Task: estimate the DFT-r2SCAN result for orthorhombic ThCoC2 (space group Amm2, orthorhombic).
Answer: unit cell volume 105.0 Å³, number of formula units Z 2 and volume per atom 13.13 Å³

Task: estimate the DFT-r2SCAN result for orthorhombic SrPbOSe2 (space group Pnma, orthorhombic).
Answer: unit cell volume (20 atoms) 493.1 Å³

Q: What does DFT-PBEsol give for CuPt-type InGaAs2?
A: The unit cell volume (hexagonal axes) is 305.5 Å³ and the number of formula units Z is 3.

Task: estimate the r²SCAN+rVV10 result for orthorhombic Rb8Bi2Se (space group Immm, orthorhombic).
Answer: unit-cell volume 976.1 Å³, number of formula units Z 2 and volume per atom 44.37 Å³

Q: What does DFT-PBEsol give for orthorhombic HfZrAg2 (space group Cmm2, orthorhombic)?
A: The unit cell volume is 152.8 Å³, the number of formula units Z is 2 and the volume per atom is 19.10 Å³.

Task: estimate the r²SCAN+rVV10 result for rhombohedral Zn6Sb5 (space group R-3c, rhombohedral).
Answer: conventional cell volume (hexagonal axes, 66 atoms) 1544 Å³

Task: estimate the DFT (LDA) result for monoclinic ordered Mg0.5Hg0.5S (space group Cm, monoclinic).
Answer: volume of the unit cell 374.8 Å³ and number of atoms in the cell 16

Q: What does DFT-HSE06 give for tetragonal LiCu2PSe4 (space group I-42m, tetragonal)?
A: The cell volume V is 344.8 Å³ and the number of formula units Z is 2.

Q: What does DFT-PBEsol give for AuCuIn4 (space group P4/mmm)?
A: The unit cell volume (6 atoms) is 131.0 Å³.

Task: estimate the r²SCAN+rVV10 result for AlSiTe3 (space group P-31m).
Answer: conventional cell volume (10 atoms) 291.6 Å³

Q: What does HSE06+D3 give for hexagonal Li2NbSe2Br (space group P-6m2, hexagonal)?
A: The unit-cell volume is 102.2 Å³ and the number of atoms in the cell is 6.

Task: estimate the DFT-PBE result for RhCo4Ni2 (space group R3m).
Answer: unit cell volume (hexagonal axes) 242.6 Å³ and number of atoms in the cell 21

Task: estimate the DFT-HSE06 result for Fe2SnPb (space group Imm2).
Answer: unit cell volume (24 atoms) 490.4 Å³ and volume per atom 20.43 Å³

Q: What does DFT-PBEsol give for monoclinic Ga2Al2B2As5P (space group C2, monoclinic) (remark: doubtful: it relaxed to a cell whose proportions differ from the given one's by over 8%)?
A: The volume of the conventional unit cell is 457.7 Å³ and the number of atoms in the cell is 24.

Q: What does LAK give for pyrite iron disulphide (space group Pa-3, cubic)?
A: The unit cell volume (12 atoms) is 214.2 Å³ and the volume per atom is 17.85 Å³.

Q: What does DFT-PBEsol give for K2PbZn2S4 (space group C2/m)?
A: The cell volume V is 437.9 Å³ and the number of formula units Z is 2.